Simulation summary

At the GGA-PBEsol level, the lutetium rhodium platinum boride LuRh2PtB in P4/mmm shows a volume of the conventional unit cell (5 atoms) of 71.70 Å³.
At the MACE-MPA-0 (machine-learned potential) level, the calcium lanthanum silicide CaLaSi2 in Cmcm shows a volume of the conventional unit cell (Z = 4) of 395.6 Å³ and a volume per atom of 24.72 Å³.
At the PET-OMat-S (machine-learned potential) level, TiGaAs in P4/nmm shows a volume of the conventional unit cell (Z = 2) of 102.9 Å³.
According to GGA-PBEsol, TaIn2 intermetallic in P4/mmm has a volume of the conventional unit cell (Z = 1) of 63.00 Å³.
According to r²SCAN+rVV10, YWTc2 intermetallic in Fm-3m has a volume of the conventional unit cell (16 atoms) of 267.0 Å³.
At the HSE06 level, CaAl2ThO6 in P21/m shows a volume of the conventional unit cell (20 atoms) of 209.4 Å³.
At the GGA-PBE level, the cadmium tin nitride CdSnN2 in P3m1 shows a volume of the conventional unit cell (Z = 1) of 65.66 Å³.
At the GGA-PBEsol level, the calcium zirconium iridium silicide CaZrIr6Si4 in P6/mmm shows a volume of the conventional unit cell (Z = 1) of 189.2 Å³.
According to r²SCAN, the titanium tantalum boride TiTa4B10 in C2/m has a volume of the conventional unit cell (120 atoms) of 1133 Å³.
At the LDA level, FeB-type HfSi shows a volume of the conventional unit cell of 130.2 Å³ and a number of atoms in the cell of 8.
At the PBE+U level, Gd6Cd8Zn15 intermetallic in Fm-3m shows a volume of the conventional unit cell (116 atoms) of 2379 Å³.
At the r²SCAN+rVV10 level, AsTe3 in R-3m shows a volume of the conventional unit cell (hexagonal axes, Z = 3) of 341.0 Å³ and a volume per atom of 28.42 Å³.
At the r²SCAN level, the nickel rhodium oxide Ni17Rh2O20 in P-1 shows a volume of the conventional unit cell of 364.3 Å³ and a number of atoms in the cell of 39.
At the r²SCAN level, Ru4Al3Si in R-3m shows a volume of the conventional unit cell (hexagonal axes, 24 atoms) of 311.0 Å³.
At the LDA level, the potassium palladium telluride K2PdTe2 in Immm shows a volume of the conventional unit cell (Z = 2) of 299.0 Å³ and a volume per atom of 29.90 Å³.
At the r²SCAN+rVV10 level, AgPN2 in I-42d shows a volume of the conventional unit cell of 175.0 Å³, a number of atoms in the cell of 16 and a volume per atom of 10.94 Å³.